{"formula": "CrMnRh2", "sg": "P4/mmm", "xc": "DFT (r2SCAN)", "interband contribution to ε2 at 3 eV": 25, "interband contribution to ε2 at 5 eV": 6.7}